Computed values

CaNi₂ScSi₄ [Amm2] by r²SCAN => colour parameter L* 74, a* -1, CIELAB b* -1, CIELAB chroma C* 1